DFT results

When RaSeCl [Immm] is calculated with r2SCAN+rVV10, the enthalpy of formation is -2.23 eV atom⁻¹.

When Pb2Pt2Al4CaSr [Amm2, no. 38] is calculated with GGA-PBEsol, the enthalpy of formation is -0.63 eV atom⁻¹.

When rubidium thallium vanadium chloride (RbTlV2Cl8) [R-3, no. 148] is calculated with r2SCAN+U+rVV10, the enthalpy of formation is -1.51 eV atom⁻¹.

When RhClI2 [C2/m] is calculated with r2SCAN+D3(BJ)-ATM, the enthalpy of formation is -0.72 eV atom⁻¹.